Crystal	Method	Remark	Result
Fm-3m NaCl(100) on C2/c SrGa4O7(110)	r2SCAN+rVV10	-	interface separation energy 0.806 J/m2; minimum atom–atom distance between film and substrate 2.18 Å; interface dipole Δ -0.432 eV
Im-3m Ta(110) on F-43m SiGe(110)	r2SCAN+rVV10	this method failed a lab check: work of separation	interface separation energy 3.53 J/m2
Pnma TiSi(110) on R-3 CaPdF6(01-12)	r2SCAN+rVV10	this method failed a lab check: work of separation	interface separation energy 3.85 J/m2
Cmcm Pd3Te2(010) on Pm-3m HoMg(110)	r2SCAN+rVV10	-	interface separation energy 3.03 J/m2; minimum atom–atom distance between film and substrate 2.63 Å; junction contact potential 1.23 eV
R-3m PdCoO2(0001) on R-3c Al2O3(0001)	r2SCAN+rVV10	this method failed a lab check: work of separation	interface separation energy 2.48 J/m2
Fdd2 Ag2O3(010) on I4/m XeIF7(001)	r2SCAN+rVV10	-	interface separation energy 0.16 J/m2; minimum atom–atom distance between film and substrate 2.41 Å; interface dipole Δ 0.34 eV
Pnma GeSe(100) on I222 Ag2BaSnSe4(001)	r2SCAN+rVV10	-	interface separation energy 0.285 J/m2; minimum atom–atom distance between film and substrate 3.09 Å; interface dipole Δ -0.123 eV
F-43m ZrCoBi(110) on P3121 Te(10-10)	r2SCAN+rVV10	-	interface separation energy 1.54 J/m2; minimum atom–atom distance between film and substrate 2.53 Å; interface dipole Δ -0.51 eV
Na(110) bonded to NaF(001)	r2SCAN+rVV10	this method failed a lab check: a work of adhesion's change between two substrates	work of interfacial separation per unit area 0.17 J/m2; W_ad (capped at 2γ_metal) 0.17 J/m2; equilibrium contact angle 111 °
P63/mmc LiO(11-20) on F-43m AlP(110)	r2SCAN+rVV10	-	interface separation energy 2.56 J/m2; minimum atom–atom distance between film and substrate 1.70 Å; interface dipole Δ -1.93 eV
Pm-3n Mo3Ge(110) on Fd-3m Bi2Ir2O7(110), coincidence cell 3	r2SCAN+rVV10	-	interface separation energy 4.05 J/m2; minimum atom–atom distance between film and substrate 1.98 Å; junction contact potential -0.524 eV
Sb(0001) bonded to BaO(001)	r2SCAN+rVV10	this method failed its lab check	work of interfacial separation per unit area 0.44 J/m2; W_ad (capped at 2γ_metal) 0.44 J/m2
Cc Cu2SiSe3(010) on P-4m2 CdZnTe2(100) [zincblende (110)]	r2SCAN+rVV10	-	interface separation energy 0.271 J/m2; minimum atom–atom distance between film and substrate 2.66 Å; interface dipole Δ 0.528 eV
P6222 TaGe2(0001) on R-3 BaSnF6(11-20)	r2SCAN+rVV10	this method failed a lab check: work of separation	interface separation energy 1.17 J/m2
F-43m CdSe(110) on Fm-3m HfO2(110)	r2SCAN+rVV10	-	interface separation energy 0.77 J/m2; minimum atom–atom distance between film and substrate 2.22 Å; interface dipole Δ 1.49 eV
Pnma Ru4Si3(010) on R-3m CdCN2(01-12)	r2SCAN+rVV10	this method failed a lab check: work of separation	interface separation energy 1.08 J/m2